Computed values

[DFT (PBEsol)] chalcopyrite As₂GeMg: lowest optical phonon frequency at Γ (imaginary shown as negative) = 62.45 cm^-1, linear CTE α_avg (300 K) = 3.597 ppm/K, thermodynamic Grüneisen parameter γ_th at 300 K = 0.395, C_p at 300 K = 92.40 J/(mol K), entropy at 298.15 K = 133.36 J/(mol K)